DFT results

[PET-MAD-S 1.6 (machine-learned potential)] TaMoCN (P63mc, #186), P3m1 order with 25% unlike pairs (remark: doubtful: a label or description may not fit the structure that was computed): energy relative to the P3m1 order with 12% unlike pairs = -14.24 meV/atom